formula & symmetry & system & theory & frequency below which phonons contribute 50% of κ_L in 100 nm grains [cm⁻¹] & frequency below which phonons contribute 90% of κ_L in 100 nm grains [cm⁻¹] \\
\hline
trigonal BaSr2S3 & P-3m1, no. 164 & at T = 300 K & r2SCAN+rVV10 & 72 & 146 \\
tetragonal Al2CTe & I-42d, no. 122 & at T = 300 K & DFT-r2SCAN & 85 & 280 \\
cubic CsVN2 & Fd-3m, no. 227 & at T = 600 K & DFT-r2SCAN & 219 & 459 \\
trigonal Ba3Ta2VO9 & P-3m1, no. 164 & at T = 600 K & r2SCAN+U & 83 & 327 \\
trigonal Sr3Mg2Cu2As4 & P-3m1, no. 164 & at T = 600 K & DFT-r2SCAN & 69 & 136 \\
hexagonal Ca3FeN3 & P6_3/m, no. 176 & at T = 600 K & DFT-r2SCAN & 93 & 209 \\
rhombohedral Ag4GeP10 & R3m, no. 160 & at T = 300 K & DFT-r2SCAN & 44 & 139 \\
monoclinic vanadium tetraphosphide & C2/c, no. 15 & at T = 300 K & DFT-r2SCAN & 134 & 265 \\
rhombohedral Mg2InSbO6 & R3, no. 146 & at T = 300 K & DFT-r2SCAN & 94 & 187 \\
Zr2Ni2AlBi & I-42d & at 600 K & DFT-r2SCAN & 69 & 140 \\
orthorhombic YCuO3 & Pnma, no. 62 & at T = 600 K & DFT-r2SCAN & 98 & 303 \\
monoclinic VSb2Se4 & C2/m, no. 12 & at T = 600 K & r2SCAN+rVV10 & 39 & 99 \\
orthorhombic potassium monophosphide & P2_12_12_1, no. 19 & at T = 300 K & r2SCAN+rVV10 & 53 & 170 \\
monoclinic SrLaAgS3 & P2_1/m, no. 11 & at T = 300 K & r2SCAN+rVV10 & 55 & 141 \\
orthorhombic K3Fe2Se4 & Pnma, no. 62 & at T = 300 K & r2SCAN+rVV10 & 33 & 115 \\
BaMg2Al2N4 & Cm & at 600 K & DFT-r2SCAN & 165 & 401 \\